Simulation summary

Crystal  Symmetry  System  Functional  Remark  Result
Nb2CAs MAX phase  P63/mmc  -  DFT-r2SCAN  -  interband ε_2 at 3 eV 15; interband ε_2 at 5 eV 11
tetragonal lanthanum nickel antimonide La4Ni3Sb8  I-42m  -  r2SCAN+rVV10  -  spectral reflectance R(λ) at 450 nm 40 %; spectral reflectance R(λ) at 550 nm 42 %; spectral reflectance R(λ) at 633 nm 46 %; spectral reflectance R(λ) at 650 nm 48 %
rhombohedral vanadium manganese ruthenium silicide VMnRu4Si2  R-3m  -  DFT-r2SCAN  -  mean Bader basin volume V_Bader of V 8.5 Å³; mean Bader basin volume V_Bader of Mn 9.3 Å³; mean Bader basin volume V_Bader of Ru 15.7 Å³; mean Bader basin volume V_Bader of Si 11.0 Å³
Y2O3  -  Al migration by the interstitial mechanism, bixbyite, charge +1  RPA+ on HSE06's orbitals  this method missed its lab check  three-dimensional diffusion barrier 0.83 eV
tetragonal Mg2WRh3 intermetallic  P4/mmm  -  DFT-r2SCAN  -  DOS at the Fermi level (SOC included) 0.63 per eV per atom; E_coh (SOC) 4.81 eV/atom
monoclinic Zr6C3O2N  C2/m  -  DFT-r2SCAN  -  single-crystal elastic constant C11 415 GPa; single-crystal elastic constant C12 126 GPa; single-crystal elastic constant C13 133 GPa; single-crystal elastic constant C22 415 GPa; single-crystal elastic constant C23 139 GPa; single-crystal elastic constant C33 375 GPa
Mo5MnRh6  Cmmm  -  DFT-r2SCAN  -  maximum ρλ over the transport axes 15.1 ×10⁻¹⁶ Ω m²
osbornite (TiN)  -  point defect Pd_Ti, site fraction 1/27  DFT-HSE06  -  substitution energy 5.8 eV
hexagonal hafnium gallium nitride Hf2GaN  P63/mmc  ε_[1-100] = +0.5%, uniaxial  DFT-PBEsol  without LO-TO splitting  highest-frequency Γ mode without LO–TO splitting 550 1/cm
monoclinic CdZnSiF8  Cm  -  DFT-HSE06  -  volume 12 A^3/atom
cubic ytterbium telluride YbTe  Fm-3m  -  OFR2  -  enthalpy of formation -1.7 eV/atom
tetragonal RbAtF  I4/mmm  -  r2SCAN+rVV10  -  enthalpy of formation -1.9 eV/atom
V3O2F6  P-1  -  r2SCAN+U shifted to the HSE06 gap  -  calculated absorption onset relative to the band gap 0.00 eV; threshold energy for direct absorption of 10 per micrometer 2.28 eV; direct absorption coefficient at 589 nm 0.00 per μm; ideal solar conversion efficiency of a 0.5 micron thick PV cell without phonon-assisted absorption 18.3 %
tetragonal Pd3CuZn2 intermetallic  P4/mmm  -  HSE12s  doubtful: the cell is unstable against strain in DFT  C11 139.6 GPa; C12 159.2 GPa; C13 120.7 GPa; C33 195.2 GPa; C44 70.31 GPa
monoclinic ruthenium oxide RuO4  C2/c  biaxially strained by +1% in the (001) plane  rev-vdW-DF2  doubtful  reciprocal of the direction-averaged inverse hole effective mass 2.908 m0
Ba3Ir4Ge16  I4/mmm  -  DFT-r2SCAN  -  mean atoms-in-molecules (AIM) charge on Ba 1.29 e; mean atoms-in-molecules (AIM) charge on Ir -1.07 e; mean atoms-in-molecules (AIM) charge on Ge 0.03 e
rhombohedral SrCuZnAl intermetallic  R3m  -  DFT-r2SCAN  -  width of the hyperbolic region 0.00 eV; interband ε_2 averaged over 800–2500 nm 20
a-O0.7143Ta0.2857  -  point defect Fe_Ta  DFT-HSE06  this method missed its lab check; a learned potential made the glass; often inside a band  SD of vertical charge transition level from E_VBM across defect sites (q: -2 → -3) 0.44 eV
WZ InAs  -  point defect O_As, in the growth regime where the defect forms most readily  r2SCAN+rVV10 with HSE06 band edges  -  formation energy in the +1 charge state with the Fermi level at the valence band maximum 1.20 eV; formation energy in the 0 charge state with the Fermi level at the valence band maximum 1.66 eV
BaGe2Te4  I4/m  -  r2SCAN+rVV10  -  barycentre of the filled part of the Te 5s band referenced to the Fermi energy -11.41 eV; per-atom electron population of the occupied Te(5p) states 4.4; barycentre of the filled part of the Te 5p band referenced to the Fermi energy -3.00 eV
RbAg3Cd(CN)6  P312  -  r2SCAN with spin–orbit coupling  -  valence-band spin splitting 0.00 meV; spin-orbit-induced spin splitting in the conduction band 0.00 meV
rhombohedral Ca2PtNi3 intermetallic  R-3m  point defect Ba_Ca, site fraction 1/8  MS-B86bl  -  density of states within about 0.4 eV of the Fermi energy 0.761 states/eV per atom
a-O0.6La0.4  -  point defect F_O  DFT-HSE06  this method failed its lab check; a learned potential made the glass; the carrier often lies away from the defect  σ of ε(+1/0) − E_VBM over sites 0.17 eV; σ of ε(0/-1) − E_VBM over sites 0.19 eV; σ of ε(+1/-1) − E_VBM over sites 0.15 eV
V(SO4)F3  Pbcn  -  r2SCAN+rVV10  -  V-site V_zz 12.7 ×10²¹ V/m²; quadrupole asymmetry parameter for vanadium 0.39; V quadrupolar coupling magnitude 16.0 MHz; highest zero-field quadrupole resonance frequency of the V nuclei 3.37 MHz; S-site V_zz -8.71 ×10²¹ V/m²; quadrupole asymmetry parameter for sulfur 0.56